crystal; symmetry; system; method; remark; result
ZnInGaO4; R3m; Gd on In's site; DD-RSH-CAM; 4f levels left out; "(1+/0) donor level above the valence band 1.06 eV; (1+/0) donor level below the conduction band 3.41 eV"
monoclinic Al₂BaGe₂O₈; No. 15; F_O center, 8f lattice site located at 0.05, 0.12, 0.99; HSE; -; "(1+/1-) transition level above the valence band 4.11 eV; (1+/1-) transition level below the conduction band 1.82 eV"
tetragonal Ga₃CuAs₂Te₂; No. 115; Hᵢ center; r²SCAN+rVV10 with HSE06 band edges; -; "(1+/1-) transition level above the valence band 0.41 eV; (1+/1-) transition level below the conduction band 0.53 eV"
tetragonal InMg₂AgS₄; No. 121; Hᵢ center; r²SCAN with HSE06 band edges; -; "(1+/1-) transition level above the valence band 2.08 eV; (1+/1-) transition level below the conduction band 0.73 eV"
aragonite CaCO3; Pnma; Ca vacancy; r²SCAN with HSE06 band edges; further charges may be stable; "(1-/2-) double acceptor level above the valence band 2.21 eV; (1-/2-) double acceptor level below the conduction band 4.01 eV"
monoclinic ordered CuInTe₁.₅S₀.₅; No. 5; In_Cu center; HSE; further charges may be stable; "(2+/0) transition level above the valence band 0.84 eV; (2+/0) transition level below the conduction band 0.15 eV"
Mg2ZnO3; P-3m1; Er on Zn's site; HSE; 4f levels left out; "(1+/0) donor level above the valence band 4.94 eV; (1+/0) donor level below the conduction band 0.03 eV"
quartz (silicon(IV) oxide); No. 154; As_Si–V_O center; HSE; the host may rearrange around As_Si–v_O(+1); "(1+/0) donor level above the valence band 4.96 eV; (1+/0) donor level below the conduction band 2.82 eV"
NaLiB2N2H10; P-1; C on N's site, site 2i at 0.49 0.22 0.12; DD-RSH-CAM; -; "(1+/0) donor level above the valence band 5.15 eV; (1+/0) donor level below the conduction band 3.03 eV; (0/1-) acceptor level above the valence band 5.52 eV; (0/1-) acceptor level below the conduction band 2.66 eV"
ullmannite-type IrSbSe; No. 198; I_Se center; r²SCAN with HSE06 band edges; further charges may be stable; "(1+/0) donor level above the valence band 1.87 eV; (1+/0) donor level below the conduction band 0.04 eV"
tetragonal ordered Mg₀.₅Hg₀.₅Te; No. 122; F_Te center; r²SCAN+rVV10 with HSE06 band edges; -; "(1+/1-) transition level above the valence band 1.09 eV; (1+/1-) transition level below the conduction band 0.54 eV; (1-/3-) transition level above the valence band 1.59 eV; (1-/3-) transition level below the conduction band 0.04 eV"
Bi14O16(SeO4)5; C2; F on O's site, site 4c at 0.23 0.22 0.31; HSE; -; "(1+/1-) transition level above the valence band 1.93 eV; (1+/1-) transition level below the conduction band 1.93 eV"
BiTeO4; C2; S on O's site, site 4c at 0.1 0.3 0.36; HSE; -; "(4+/0) transition level above the valence band 1.70 eV; (4+/0) transition level below the conduction band 2.05 eV"
orthorhombic tritantalum pentanitride; No. 63; La_Ta center, 8f lattice site located at 0, 0.13, 0.56; HSE; -; "(4+/0) transition level above the valence band 0.67 eV; (4+/0) transition level below the conduction band 1.57 eV; (0/2-) transition level above the valence band 1.44 eV; (0/2-) transition level below the conduction band 0.80 eV"
tetragonal ordered Cd₀.₅Zn₀.₅S; No. 115; S_Cd center; HSE; -; "(1+/0) donor level above the valence band 0.57 eV; (1+/0) donor level below the conduction band 1.97 eV; (0/2-) transition level above the valence band 2.09 eV; (0/2-) transition level below the conduction band 0.45 eV"
orthorhombic AlZn₂O₂N; No. 36; O_N center; DD-RSH-CAM; -; "(1+/0) donor level above the valence band 4.36 eV; (1+/0) donor level below the conduction band 0.05 eV"
orthorhombic ordered Sr₀.₅Ca₁.₅Ge; No. 26; Li_Sr center; r²SCAN with HSE06 band edges; -; "(0/1-) acceptor level above the valence band 0.01 eV; (0/1-) acceptor level below the conduction band 0.81 eV"
SnF4; I4/mmm; Ni on Sn's site; DD-RSH-CAM; -; "(0/1-) acceptor level above the valence band 4.10 eV; (0/1-) acceptor level below the conduction band 5.43 eV; (1-/2-) double acceptor level above the valence band 6.08 eV; (1-/2-) double acceptor level below the conduction band 3.45 eV"
c-diindium trioxide; -; Ti_In–V_In center; HSE; the host may rearrange around Ti_In–v_In(+1); "(1+/2-) transition level above the valence band 1.76 eV; (1+/2-) transition level below the conduction band 0.85 eV"
Hf₁₈.₁₈Si₁₈.₁₈N₁₈.₁₈O₄₅.₄₅ glass (at.%); -; C_O center, site-averaged; r²SCAN; "the same calculation in HSE06 failed its lab check in oxides; a learned potential made the glass"; "(0/2-) transition level above the valence band 1.62 eV; (2+/1-) transition level above the valence band 1.33 eV; (1+/2-) transition level above the valence band 1.57 eV"
monoclinic ordered TiPtSn₀.₅Si₀.₅; No. 6; V_Si center, at (0.25, 0, 0.24), Wyckoff 1a; HSE; -; "(1-/2-) double acceptor level above the valence band 0.89 eV; (1-/2-) double acceptor level below the conduction band 0.55 eV; (2-/3-) triple acceptor level above the valence band 1.04 eV; (2-/3-) triple acceptor level below the conduction band 0.40 eV; (3-/4-) transition level above the valence band 1.26 eV; (3-/4-) transition level below the conduction band 0.18 eV"
ordered Hf₀.₅Zr₀.₅O₂; No. 7; Al_Hf–Mg_Hf center, ordered alloy structure; HSE; the host may rearrange around Al_Hf–Mg_Hf(-1); "(1-/3-) transition level above the valence band 1.81 eV; (1-/3-) transition level below the conduction band 3.78 eV"
tetragonal InCd₂AgSe₄; No. 121; vanadium-on-In substitution; r²SCAN+rVV10 with HSE06 band edges; -; "(1+/0) donor level above the valence band 0.35 eV; (1+/0) donor level below the conduction band 0.84 eV"
cubic PtTbSb; No. 216; V_Tb center; r²SCAN with HSE06 band edges; 4f levels left out; "(0/1-) acceptor level above the valence band 0.01 eV; (0/1-) acceptor level below the conduction band 0.80 eV; (1-/2-) double acceptor level above the valence band 0.05 eV; (1-/2-) double acceptor level below the conduction band 0.77 eV; (2-/3-) triple acceptor level above the valence band 0.11 eV; (2-/3-) triple acceptor level below the conduction band 0.70 eV"